La2Pt2Zn in P4/mbm; r2SCAN; ε2^inter(3 eV): 13; ε2^inter(5 eV): 7.5